First-principles data

crystal & method & remark & DOS at E_F [per eV per atom] & γ_bare [×10⁻⁴ k_B/K per atom] \\
\hline
a-Cu44Zr29Ni16B11 (at.%) & r²SCAN & a learned potential made the glass & 0.57 & 1.7 \\
a-W73Ni27 (at.%) & r²SCAN & a learned potential made the glass; some cells are partly ordered & 0.77 & 2.2 \\
a-Mo52W33B15 (at.%) & r²SCAN & a learned potential made the glass & 0.62 & 1.8 \\
a-Ni50Zr50 & r²SCAN & a learned potential made the glass & 0.85 & 2.4 \\